Simulation summary

At the LDA level, CrWMoNbN2 (P4mm) (remark: another spin order may be lower) shows a net moment of 1.50 μB/formula unit. According to r2SCAN+U, MnGeO4 (I4_1md) has a net moment of 0.00 μB/formula unit. According to r²SCAN, AlSr2SbO6 (R-3) has a net moment of 0.00 μB/formula unit. At the r²SCAN level, La4Ti3O12 (lanthanum titanium oxide) (P2_1/c) shows a net moment of 0.00 μB/formula unit.